First-principles data

* Zr4CoGa [#124]: PET-OMat-S (machine-learned potential) volume of the conventional unit cell 233.5 Å³, number of atoms in the cell 12
* AgCuSF6 [#1]: r2SCAN+rVV10 volume of the conventional unit cell (Z = 8) 956.9 Å³
* K4AcPu3O12 [#139]: r2SCAN volume of the conventional unit cell (40 atoms) 665.6 Å³, volume per atom 16.64 Å³
* MgCoO2 [#11]: r2SCAN+U+rVV10 volume of the conventional unit cell 150.6 Å³, number of formula units Z 4
* Sn4ZrS9Te [P3m1]: rVV10 volume of the conventional unit cell 365.8 Å³, number of atoms in the cell 15
* NiAuSn2 [#164]: PBE volume of the conventional unit cell (4 atoms) 80.88 Å³
* TiC10 [#65]: r2SCAN volume of the conventional unit cell 196.9 Å³, number of atoms in the cell 22
* cubic AlAs: GFN1-xTB (tight binding) volume of the conventional unit cell 173.7 Å³, number of formula units Z 4
* 19H-SiC: r2SCAN volume of the conventional unit cell 392.3 Å³, number of formula units Z 19
* La4GaC [Cmc21]: r2SCAN volume of the conventional unit cell (Z = 4) 685.2 Å³
* cubic CsPbCl3 [Pm-3m]: PBEsol volume of the conventional unit cell 177.4 Å³, number of atoms in the cell 5, volume per atom 35.48 Å³
* Zr3Mo2 [#166]: r2SCAN+SOC volume of the conventional unit cell (hexagonal axes, Z = 3) 295.4 Å³
* Bi5CuS8 [#12]: r2SCAN+rVV10 volume of the conventional unit cell (Z = 2) 677.0 Å³
* C10H20N2NiS4 [#14]: r2SCAN+rVV10 volume of the conventional unit cell (74 atoms) 757.0 Å³
* Al2PSb [#156]: r2SCAN volume of the conventional unit cell 98.89 Å³, number of formula units Z 1
* AlGaSb2O8 [#3]: r2SCAN+rVV10 volume of the conventional unit cell 122.5 Å³, number of formula units Z 1
* CrTiZrN3 [#44]: SevenNet-0 (machine-learned potential) volume of the conventional unit cell 125.0 Å³, number of formula units Z 2
* K2Au2SnS4 [#2]: BEEF-vdW volume of the conventional unit cell (18 atoms) 533.9 Å³
* CsLuO2 [#194]: r2SCANh volume of the conventional unit cell 140.7 Å³, number of atoms in the cell 8
* CsHgF [P4/nmm]: HSE06 volume of the conventional unit cell 224.6 Å³, number of atoms in the cell 6
* chalcopyrite LiInTe2: r2SCAN volume of the conventional unit cell (16 atoms) 532.9 Å³
* MgZn3SSe3 [P3m1]: PET-MAD-S 1.6 (machine-learned potential) volume of the conventional unit cell (8 atoms) 182.3 Å³
* La2Cu2S5 [P42/m]: HSE06 volume of the conventional unit cell 399.0 Å³, number of atoms in the cell 18
* TiY3N4 [#6]: PBEsol volume of the conventional unit cell (Z = 1) 122.9 Å³
* Zr2CdN [Cmcm]: r2SCAN+D3(BJ)+SOC volume of the conventional unit cell (Z = 4) 267.9 Å³
* Rb2NiCl6 [#225]: r2SCAN+rVV10 volume of the conventional unit cell (36 atoms) 902.5 Å³
* Li2Ca2MgSiN4 [#12]: r2SCAN volume of the conventional unit cell 459.6 Å³, number of formula units Z 4, volume per atom 11.49 Å³
* Li2CdGeSe4 [I-42m]: r2SCAN+rVV10 volume of the conventional unit cell (Z = 2) 385.3 Å³, volume per atom 24.08 Å³
* Ga24NbB7N32 [#1]: HSE06 volume of the conventional unit cell (Z = 1) 670.1 Å³
* Ba4CaCu3O9 [#223]: r2SCAN volume of the conventional unit cell 523.3 Å³, number of atoms in the cell 34
* TiWCAs [#187]: SCAN volume of the conventional unit cell (8 atoms) 103.9 Å³, volume per atom 12.99 Å³
* Ca7Cu16ZnS16 [#5]: r2SCANh volume of the conventional unit cell 1371 Å³, number of formula units Z 2